Q: What does PBEsol give for K3Nb5O10 (C2, No. 5)?
A: The formation energy is -2.45 eV atom⁻¹.

Q: What does r²SCAN give for LaNb3WO12 (Pm, No. 6)?
A: The formation energy is -2.91 eV atom⁻¹.